Calculated properties

## ordered SnSe$_{0.5}$S$_{0.5}$ (P2$_{1}$/m)
r2SCAN+rVV10 results
remark: with a line 99% as strong at 226 cm⁻¹
frequency of the most intense infrared-active mode: 127 cm-1